PBE gives cubic Na₈CrAs₄ (No. 227) a volume of the unit cell (Z = 8) of 2609 Å³ and a volume per atom of 25.09 Å³.